crystal  space group  theory  result
Ba3Zn2NpO9  P-3m1  r²SCAN  unit cell volume 213.3 Å³; number of atoms in the cell 15
Mg3Sn2B4  P-3m1  r²SCAN+rVV10  unit cell volume (9 atoms) 129.2 Å³
Ti2GeSi3  Pmmn  r²SCAN  unit cell volume 175.8 Å³; number of formula units Z 2
SnS2  Fd-3m, cubic  LDA  unit cell volume 1092 Å³; number of formula units Z 16